First-principles data

1. CrPt2Se6 in C2/m, at 600 K: r²SCAN+rVV10 (remark: metallic, and in good metals electrons carry most of the heat; the lattice part leaves out scattering by electrons, so may be too high) lattice thermal conductivity κL in the a direction 0.85 W/m-K, lattice thermal conductivity along the b axis 8.7 W/m-K, lattice thermal conductivity along the c axis 2.7 W/m-K